First-principles data

When a (110) slab of Hf₃MnN (space group Cmcm) (12.4 Å slab) is calculated with PBEsol+DMFT, the maximum PM-phase persistent d-shell moment is 3.561 Bohr magnetons and the max. d-shell μ_inst is 3.686 Bohr magnetons.
We ran r²SCAN on CaSmCuO₃Cl (space group P4/nmm) and found that its specific isochoric heat capacity c_v at T = 298 K is 0.441 J/g·K.
We ran r²SCAN on Pb₃SrTa₂S₉ (space group P-3m1) and found that its orientationally averaged effective hole mass (harmonic average) is 0.905 m_e.
When Y₅Sb₄S (space group I4/m) is calculated with r²SCAN, the enthalpy of formation is -1.6 eV/atom.
We ran r2SCAN+rVV10 on Cs₂K₂ZnBi₂ (space group R-3m) and found that its enthalpy of formation is -0.5 eV/atom.
When Zr₃Pd₄P₄ (space group Immm) is calculated with r²SCAN, the unscreened intraband plasma energy is 2.40 eV, the minimum unscreened plasma energy over polarizations is 2.20 eV, the lowest plasmon frequency is 18.07 eV, the α_s (opaque sample) is 47 %, the visible transmittance T_vis at a film thickness of 10 nm is 25 % and the spectral width of the indefinite-permittivity range is 0.00 eV.
When Mg2Sn2As3P (space group C2) is calculated with AMSET without the carriers' screening of phonons (r2SCAN's bands fitted to HSE06's, with spin-orbit coupling), the n-type carrier mobility at 600 K computed with AMSET is 508 cm² V⁻¹ s⁻¹, the thermoelectric power from AMSET for 10¹⁹ electrons/cm³ at 600 K is -140 μV/K, the AMSET electron mobility along the second-best axis at 600 K is 497 cm² V⁻¹ s⁻¹, the polar optical phonon scattering rate of electrons in the pure crystal at 600 K is 24.0 per ps, the polar optical phonon (POP) fraction of intrinsic electron scattering at 600 K is 94 % and the n-type power factor anisotropy at 600 K (AMSET, best-axis peak over worst-axis value at the same doping) is 1.2.
When RbK2Cu2F7 (space group I4/mmm) is calculated with r2SCAN+U, the average atomic basin volume of rubidium from Bader analysis is 21.2 Å^3, the average atomic basin volume of potassium from Bader analysis is 19.2 Å^3, the average atomic basin volume of copper from Bader analysis is 8.6 Å^3 and the average atomic basin volume of fluorine from Bader analysis is 14.0 Å^3.